Simulation summary

formula	symmetry	case	method	ρ(300 K) for 8 nm × 8 nm wire (r2SCAN, SOC-corrected where applicable) [micro-ohm cm]
Cu2Zn2Ga	P-3m1	spin-orbit: if heavy	r2SCAN	14.0